KFeO3 (R3) / BEEF-vdW / unit cell volume (hexagonal axes, 30 atoms) 416.9 Å³
Ca$_{2}$HfZrSbP$_{3}$ (Pm) / HSE03+SOC / unit cell volume 181.6 Å³ / number of atoms in the cell 8 / volume per atom 22.70 Å³
NaCa$_{2}$As$_{3}$ (Cmcm) / r2SCAN+rVV10 / cell volume V (Z = 4) 613.2 Å³
CsRb5Bi2 (P3m1) / r2SCAN+rVV10 / volume of the unit cell 410.0 Å³ / number of formula units Z 1
DyCd (Pm$\bar{3}$m) / PBEsol / cell volume V (2 atoms) 51.44 Å³
Sm$_{2}$ThAlC (P4/mmm) / r2SCAN / cell volume V (Z = 1) 127.2 Å³ / volume per atom 25.43 Å³
Ga3B5N7P (P3m1) / r2SCAN / unit-cell volume (16 atoms) 138.9 Å³ / volume per atom 8.681 Å³
rubidium silicofluoride (Rb$_{2}$SiF$_{6}$) (Fm$\bar{3}$m) / PBEsol / cell volume 592.6 Å³ / number of atoms in the cell 36
ZnIn4As4S (R3m) / HSE06 / unit cell volume (hexagonal axes) 810.0 Å³ / number of atoms in the cell 30
C6H8F4Hg2N2 (P-1) / HSE06+D3(BJ) / cell volume V (22 atoms) 219.7 Å³
CoAl (R-3m) / PBE / unit-cell volume (hexagonal axes) 74.57 Å³ / number of formula units Z 3
Cu$_{4}$Bi$_{2}$O (P2$_{1}$) / r2SCAN+rVV10 / unit-cell volume (70 atoms) 1261 Å³
In$_{3}$GaBN$_{5}$ (R3m) / r2SCAN / unit cell volume (hexagonal axes) 386.5 Å³ / number of formula units Z 3
Ga2SeS (P-6m2) / PBE+D3 / conventional cell volume 189.1 Å³ / number of formula units Z 2
dibismuth triselenide (Bi$_{2}$Se$_{3}$) (Pnma) / GFN1-xTB (tight binding) / cell volume V (20 atoms) 502.9 Å³
Pt$_{5}$Ga$_{3}$ (Cmmm) / PBE / volume of the unit cell 244.1 Å³ / number of atoms in the cell 16 / volume per atom 15.26 Å³
InGa$_{3}$P$_{2}$Sb$_{2}$ (C2) / r2SCAN / unit cell volume 408.1 Å³ / number of formula units Z 2
Rb2KTaNb2O9 (P3m1) / r2SCAN / unit cell volume 199.9 Å³ / number of atoms in the cell 15
LaIrIn$_{2}$Bi (P4/mmm) / r2SCAN+rVV10 / cell volume V (5 atoms) 143.4 Å³
MgV$_{4}$S$_{8}$ (F$\bar{4}$3m) / PET-OMat-S+D3(BJ) (machine-learned potential) / cell volume 900.2 Å³ / number of formula units Z 4
CaPt$_{2}$Al (Pmmn) / r2SCAN / unit cell volume (Z = 2) 161.3 Å³
barium zirconium oxide (BaZrO$_{3}$) (Imma) / HSE06 / volume of the unit cell 294.8 Å³ / number of formula units Z 4
SrCa$_{2}$Sn$_{4}$ (Immm) / AM05 / unit cell volume 434.2 Å³ / number of formula units Z 2
IrCoNiAl3 (P4mm) / PET-OMat-S (machine-learned potential) / unit-cell volume 75.00 Å³ / number of formula units Z 1 / volume per atom 12.50 Å³